Simulation summary

1. LaCo<sub>4</sub>B (P6/mmm): r²SCAN total magnetic moment per formula unit 4.3 μB
2. FeNiSbBr (P3m1): LDA (remark: another spin order may be lower) magnetic moment 2.00 μB per formula unit